{"formula": "RuCo3Ni2", "sg": "Amm2", "xc": "r2SCAN", "remark": "another spin order may be lower", "magnetic moment per formula unit [μB]": 7.56}